DFT results

FeMg2O6Te (P1) / r²SCAN+U / constant-volume specific heat (Cv, 298 K) 0.561 kJ/(kg K)
rocksalt indium nitride (Fm-3m) / r2SCAN meta-GGA / constant-volume specific heat (Cv, 298 K) 0.325 kJ/(kg K)
C4H14Cl4HgN2 (P21/c) / r²SCAN+rVV10 / constant-volume specific heat (Cv, 298 K) 0.604 kJ/(kg K)
BF5Li2 (I41/amd) / r2SCAN meta-GGA / constant-volume specific heat (Cv, 298 K) 1.20 kJ/(kg K)